Calculated properties

Compound, Symmetry, Functional, Result
Ca2AuAs, Fm-3m, r2SCAN+D3(BJ), unit-cell volume (16 atoms) 369.7 Å³; volume per atom 23.10 Å³
La3ZnAlSeS6, P63, r2SCAN+rVV10, unit-cell volume (24 atoms) 564.7 Å³
Ta4ZnGaC2, P-6m2, r2SCAN, unit-cell volume (Z = 1) 113.8 Å³
Cd4ZnS5, I-4m2, LDA, unit-cell volume 459.9 Å³; number of atoms in the cell 20; volume per atom 23.00 Å³
Ti3NiS6, R-3, PBEsol, unit-cell volume (hexagonal axes) 480.2 Å³; number of atoms in the cell 30
Ba3In3Sn8, Immm, r2SCAN, unit-cell volume 890.4 Å³; number of atoms in the cell 28
K3YF6, P21/c, rVV10, unit-cell volume 370.6 Å³; number of formula units Z 2
PdNiGe, P4/nmm, AM05, unit-cell volume 79.54 Å³; number of formula units Z 2